First-principles data

With WC, we obtain for an iridium atom occupying a titanium lattice site (IrTi) in cubic SrTiO3 (Pm-3m) (substituted fraction x = 1/8) a calculated maximum bandgap in the neighbourhood of the Fermi energy of 0.963 eV and a calculated energy gap between occupied and unoccupied states of 0.000 eV. Experiment gives undoped SrTiO3 (Pm-3m) a band gap of 3.2 eV (298 K).

With r²SCAN+rVV10, we obtain for Pm-3m SrTl(110) on Pnma SrSnO3(001) (remark: this method failed a lab check: work of separation) a work of separation W_sep of 2.04 J/m^2.

Calculations on ZnCo4O8 (C2/m) (T/K = 600) with r²SCAN+U yield an intragrain lattice thermal conductivity along a for a grain size of 100 nm of 6.1 W/(m·K), a κL ∥ b (within one 100 nm grain) of 6.7 W/(m·K) and a lattice contribution to the thermal conductivity along c within one grain of size 100 nm of 2.6 W/(m·K).

With Stillinger-Weber (force field), we obtain for HgZn3Se3Te (Pm) a shear modulus (VRH average) of 27.48 GPa, a VRH Young's modulus of 72.42 GPa and a Poisson's ratio νH in the Hill approximation of 0.318.

With BEEF-vdW, we obtain for ScZn2 (Fd-3m) an average volume per atom of 17 Å^3/atom.

With r²SCAN+rVV10, we obtain for an orthorhombic dicobalt silicide (001)/tetragonal zirconia (101) stack, lattice match 3 (remark: this method failed a lab check: work of separation) a work of separation W_sep of 1.19 J/m^2.

Calculations on Y6Sb3As2Te (C2/m) with r²SCAN+rVV10 yield a calculated fundamental gap including spin–orbit effects of 0.00 eV.

Calculations on La2PtZn3Ga4 (P-4m2) with r2SCAN yield an ε1 at 633 nm of -5.6 and an imaginary permittivity ε″ at 633 nm of 22.

With r2SCAN, we obtain for ErNiAl (P-62m) a Drude plasma frequency of 4.17 eV, a root-mean-square Fermi velocity of 3.97 ×10⁵ m/s, a resistivity–mean free path product (ρλ) of 12.2 ×10⁻¹⁶ Ω m², a lowest plasma frequency ωp of 3.43 eV, a maximum plasma frequency of 5.35 eV and a resistivity scaling figure of merit ρλ for the best axis of 7.78 ×10⁻¹⁶ Ω m².

Calculations on Ca3Lu4O9 (R3) with r2SCAN yield a C11 of 228 GPa, a C12 of 106 GPa, a C13 of 66.4 GPa, a C33 of 267 GPa, a C44 of 35.2 GPa and a C14 of 4.3 GPa.

Calculations on RbFeSe2 (I-4m2) with LDA (remark: not the ground state) yield an electronic DOS in a window of about ±0.2 eV centered on the Fermi energy of 0.874 states/eV per atom, a mean Fermi velocity ⟨vF⟩ of 2.603 10⁵ m/s and a largest single-site spin moment (m_max) of 0.000 μ_B. As measured, RbFeSe2 (C2/c) has an ordered moment of 2.66 μB (for Fe, moment perpendicular to chain).

With r²SCAN+U shifted to the HSE06 gap, we obtain for LiV2O5 (Pnma) a refractive index n along [100] at λ = 589 nm of 3.43, a RI at 589 nm (along b) of 2.12 and a refractive index along the c axis at 589 nm of 2.26.

Calculations on Zr3PtB3 (P2/m) with r2SCAN yield a mass density of 8.76 g cm⁻³, an E_hull (compound itself excluded from the hull) of 64 meV/atom, a cohesive energy of 6.87 eV/atom and a total DOS at the Fermi energy of 0.36 per eV per atom.

Calculations on amorphous GeAsTe (atomic ratio Ge:As:Te = 49:11:40) with r²SCAN+rVV10 (remark: a learned potential made the glass) yield a ρ of 5.367 g cm⁻³, an E of 31.332 GPa, an average CN of 3.124, an average nearest-neighbor bond length of 2.623 angstrom and a formation energy per atom of 0.083 eV/atom.

With SG4, we obtain for Y8FeSb3Te3Se (R-3m) (remark: doubtful: it includes the strain energy of another functional's geometry) a mixing enthalpy with respect to R-3m Y8FeSb3Te4 and R-3m Y8FeSb3Se4 of 42.30 meV/atom.

Calculations on amorphous Ge15As10Te46Se29 with r²SCAN+rVV10 (remark: a learned potential made the glass) yield a harmonic specific heat at 500 K of 0.246 J/(g K) and a harmonic specific heat at 600 K of 0.247 J/(g K).

Calculations on RbGaHf2O6 (P4/mmm) (10 GPa) with r2SCAN yield a volume change of -5.410 %.

With r2SCAN, we obtain for the α-Ga2O3(10-11) surface (O termination above Ga) an outward relaxation of surface O atoms relative to the slab center of 0.14 angstrom.

Calculations on YMg3Ag2 (C2/m) with r2SCAN yield an ε1 at 633 nm of -12 and an imaginary permittivity ε″ at 633 nm of 16.

Calculations on the Co20Al3B6(111) surface (Fm-3m) (Co termination above Al) with r2SCAN yield an electron work function of 4.8 eV.

Calculations on TiV2Ru (F-43m) with PET-OMAD-S (machine-learned potential) yield an average volume per atom of 14 Å^3/atom.

Calculations on Ti4MnSe8 (R-3m) with PBEsol yield a largest single-site spin moment (m_max) of 4.016 μ_B.

With r2SCAN, we obtain for CaPt(BO3)2 (R-3) an energy spacing of the two uppermost valence bands of 0.29 eV.

Calculations on LaNiCuZn (R3m) with r2SCAN yield an electron occupation of the 3d subshell per copper atom of 9.7, a copper 3d band centre (filled states only, Fermi level at zero) of -3.46 eV, an electron occupation of the 3d subshell per zinc atom of 10 and a zinc 3d band centre (filled states only, Fermi level at zero) of -7.41 eV.